At the r²SCAN level, tetragonal ZnF2 shows a conventional cell volume (6 atoms) of 69.16 Å³.

According to PET-MAD-S 1.6 (machine-learned potential), Hf1 Pd9 Sn2 (P4/mmm, no. 123) has a conventional cell volume (Z = 1) of 191.8 Å³.

At the r²SCAN+D3(BJ) level, H1 I1 (Pnma, no. 62) shows a conventional cell volume of 228.1 Å³ and a number of formula units Z of 4.

At the PET-MAD-S 1.6 (machine-learned potential) level, Cl2 Cs1 Rb1 (R-3m, no. 166) shows a conventional cell volume (hexagonal axes, 12 atoms) of 471.6 Å³ and a volume per atom of 39.30 Å³.

At the r²SCAN level, N4 Si3 (P-43m, no. 215) shows a conventional cell volume of 68.95 Å³, a number of formula units Z of 1 and a volume per atom of 9.850 Å³.

According to PET-MAD-S 1.6 (machine-learned potential), O4 Si1 Sn1 (P2_1, no. 4) has a conventional cell volume (12 atoms) of 174.9 Å³.

At the r²SCAN+rVV10 level, Hg4Cd30Te (P1) shows a conventional cell volume of 787.5 Å³ and a number of atoms in the cell of 35.

According to r²SCAN+rVV10, H3 Na3 Se2 Te1 (P3m1, no. 156) has a conventional cell volume (Z = 1) of 182.7 Å³.

According to BEEF-vdW, C1 N5 Ta5 Ti1 (P3m1, no. 156) has a conventional cell volume of 131.0 Å³, a number of atoms in the cell of 12 and a volume per atom of 10.91 Å³.

At the PBEsol level, Mn1 Pd9 W2 (P4/mmm, no. 123) shows a conventional cell volume of 175.1 Å³ and a number of formula units Z of 1.

According to r²SCAN, Cd1 Cu2 Se2 Sn1 Te2 (Fmm2, no. 42) has a conventional cell volume of 874.7 Å³ and a number of atoms in the cell of 32.

At the PBEsol level, As3 Ga5 Sb2 (R3m, no. 160) shows a conventional cell volume (hexagonal axes) of 750.0 Å³ and a number of formula units Z of 3.

According to r²SCAN, Pt5 Sn1 (C2/m, no. 12) has a conventional cell volume of 191.6 Å³, a number of formula units Z of 2 and a volume per atom of 15.97 Å³.

At the r²SCAN level, Mn1 V1 Zr2 (R-3m, no. 166) (remark: doubtful) shows a conventional cell volume (hexagonal axes) of 230.6 Å³, a number of formula units Z of 3 and a volume per atom of 19.22 Å³.

According to PBEsol, B8 Mn1 Ti7 (Cm, no. 8) has a conventional cell volume of 319.8 Å³, a number of formula units Z of 2 and a volume per atom of 9.993 Å³.

At the r²SCAN level, CaZnGeO4 (Pnma) shows a conventional cell volume of 361.5 Å³ and a number of formula units Z of 4.

At the r²SCAN level, Ge1 Sc2 Se1 (P3m1, no. 156) shows a conventional cell volume of 169.2 Å³, a number of formula units Z of 2 and a volume per atom of 21.15 Å³.

At the r²SCAN level, Ba2 O6 Sr1 Te1 (R-3, no. 148) shows a conventional cell volume (hexagonal axes) of 477.3 Å³ and a number of formula units Z of 3.

At the r²SCAN level, B2 TaRu shows a conventional cell volume of 31.56 Å³ and a number of formula units Z of 1.

According to r²SCAN+rVV10, CoNbTe5 (Cmcm) has a conventional cell volume (Z = 4) of 727.4 Å³.

According to r²SCAN, Ca1 Ga1 (Cmcm, no. 63) has a conventional cell volume (8 atoms) of 205.8 Å³.

At the SCAN level, Si2 Sn1 (I4_1/amd, no. 141) shows a conventional cell volume of 292.8 Å³ and a number of atoms in the cell of 12.

At the PBEsol level, Bi1 Br3 Cl3 Li2 Rb1 (P1, no. 1) shows a conventional cell volume (10 atoms) of 313.6 Å³.

At the HSE06 level, Nb6C2O3N (Cm) shows a conventional cell volume (Z = 2) of 277.6 Å³ and a volume per atom of 11.56 Å³.